{"compound": "BaAgIn2Ge", "space_group": "I4mm", "method": "r2SCAN meta-GGA", "volume-normalised absorption cross-section of a small spherical particle in water over 400–700 nm [μm²/μm³]": 12, "volume-normalised absorption cross-section of a small spherical particle in water over 700–1350 nm [μm²/μm³]": 5.4}
{"compound": "calcium lanthanum arsenide (CaLa₂As₂)", "space_group": "P4/mbm", "method": "r2SCAN+rVV10", "volume-normalised absorption cross-section of a small spherical particle in water over 400–700 nm [μm²/μm³]": 11, "volume-normalised absorption cross-section of a small spherical particle in water over 700–1350 nm [μm²/μm³]": 6.1}
{"compound": "Zn₃Ga₂Al₃ intermetallic", "space_group": "Cmcm", "method": "r2SCAN meta-GGA", "volume-normalised absorption cross-section of a small spherical particle in water over 400–700 nm [μm²/μm³]": 4.5, "volume-normalised absorption cross-section of a small spherical particle in water over 700–1350 nm [μm²/μm³]": 1.5}
{"compound": "BaCaCu₂Zn₂ intermetallic", "space_group": "P3̄m1", "method": "r2SCAN meta-GGA", "volume-normalised absorption cross-section of a small spherical particle in water over 400–700 nm [μm²/μm³]": 29, "volume-normalised absorption cross-section of a small spherical particle in water over 700–1350 nm [μm²/μm³]": 4.8}
{"compound": "Ni4Ge3Si", "space_group": "Pm", "method": "r2SCAN meta-GGA", "volume-normalised absorption cross-section of a small spherical particle in water over 400–700 nm [μm²/μm³]": 14, "volume-normalised absorption cross-section of a small spherical particle in water over 700–1350 nm [μm²/μm³]": 5.9}
{"compound": "palladium gold phosphide (Pd₅AuP)", "space_group": "P4/mmm", "method": "r2SCAN meta-GGA", "volume-normalised absorption cross-section of a small spherical particle in water over 400–700 nm [μm²/μm³]": 17, "volume-normalised absorption cross-section of a small spherical particle in water over 700–1350 nm [μm²/μm³]": 4.9}
{"compound": "Ca2Ni2In", "space_group": "C2/c", "method": "r2SCAN meta-GGA", "volume-normalised absorption cross-section of a small spherical particle in water over 400–700 nm [μm²/μm³]": 22, "volume-normalised absorption cross-section of a small spherical particle in water over 700–1350 nm [μm²/μm³]": 5.4}
{"compound": "CoNi₂Cu₂ intermetallic", "space_group": "P3̄m1", "method": "r2SCAN meta-GGA", "volume-normalised absorption cross-section of a small spherical particle in water over 400–700 nm [μm²/μm³]": 16, "volume-normalised absorption cross-section of a small spherical particle in water over 700–1350 nm [μm²/μm³]": 3.5}